DFT results

| compound | symmetry | functional | result |
|---|---|---|---|
| Sr3Ag4In4 | Immm, #71 | DFT-r2SCAN | Drude plasma frequency 3.73 eV; RMS Fermi velocity 6.04 ×10⁵ m/s; resistivity–mean free path product (ρλ) 23.3 ×10⁻¹⁶ Ω m²; minimum plasma frequency 3.28 eV; Drude plasma energy (maximum over directions) 3.98 eV; resistivity × MFP along the best axis 20.6 ×10⁻¹⁶ Ω m² |
| Zr2In9 | P-3m1, #164 | DFT-r2SCAN | Drude plasma frequency 4.33 eV; RMS Fermi velocity 5.80 ×10⁵ m/s; resistivity–mean free path product (ρλ) 17.5 ×10⁻¹⁶ Ω m²; minimum plasma frequency 4.32 eV; Drude plasma energy (maximum over directions) 4.35 eV; resistivity × MFP along the best axis 16.8 ×10⁻¹⁶ Ω m² |
| Ag2Au2Zn | C2/c | DFT-r2SCAN | Drude plasma frequency 7.33 eV; RMS Fermi velocity 11.5 ×10⁵ m/s; resistivity–mean free path product (ρλ) 10.9 ×10⁻¹⁶ Ω m²; minimum plasma frequency 7.08 eV; Drude plasma energy (maximum over directions) 7.56 eV; resistivity × MFP along the best axis 10.5 ×10⁻¹⁶ Ω m² |
| Ni8Pt2Zn | C2/m, #12 | DFT-r2SCAN | Drude plasma frequency 4.48 eV; RMS Fermi velocity 3.19 ×10⁵ m/s; resistivity–mean free path product (ρλ) 11.0 ×10⁻¹⁶ Ω m²; minimum plasma frequency 4.22 eV; Drude plasma energy (maximum over directions) 4.64 eV; resistivity × MFP along the best axis 9.41 ×10⁻¹⁶ Ω m² |
| SrAg4F12 | Im-3m | DFT-r2SCAN | Drude plasma frequency 3.55 eV; RMS Fermi velocity 4.94 ×10⁵ m/s; resistivity–mean free path product (ρλ) 20.0 ×10⁻¹⁶ Ω m² |
| CsCu2PtCl8 | R-3, #148 | r2SCAN+U+rVV10 | Drude plasma frequency 0.35 eV; RMS Fermi velocity 0.55 ×10⁵ m/s; resistivity–mean free path product (ρλ) 236 ×10⁻¹⁶ Ω m²; minimum plasma frequency 0.24 eV; Drude plasma energy (maximum over directions) 0.39 eV; resistivity × MFP along the best axis 194 ×10⁻¹⁶ Ω m² |
| La2HfIn9 | P4/mmm | DFT-r2SCAN | Drude plasma frequency 4.28 eV; RMS Fermi velocity 6.87 ×10⁵ m/s; resistivity–mean free path product (ρλ) 20.4 ×10⁻¹⁶ Ω m²; minimum plasma frequency 3.97 eV; Drude plasma energy (maximum over directions) 4.43 eV; resistivity × MFP along the best axis 19.0 ×10⁻¹⁶ Ω m² |
| HfSnS2 | R-3m, #166 | DFT-r2SCAN | Drude plasma frequency 5.33 eV; RMS Fermi velocity 7.47 ×10⁵ m/s; resistivity–mean free path product (ρλ) 13.9 ×10⁻¹⁶ Ω m²; minimum plasma frequency 3.61 eV; Drude plasma energy (maximum over directions) 6.01 eV; resistivity × MFP along the best axis 11.4 ×10⁻¹⁶ Ω m² |